When Cd$_5$TeSe$_4$ [R3m, rhombohedral] is calculated with r²SCAN+rVV10, the incompressibility is 51 GPa.